With r²SCAN, we obtain for Mo2TmO7F [P2/c, monoclinic] an E_CB2 − E_CB1 of 0.00 eV, a hole eff. mass of 2.4 m_e, a DOS effective mass m*_DOS (holes) of 5.1 m_e and an effective valence band density of states (300 K) of 2.9e+20 cm⁻³.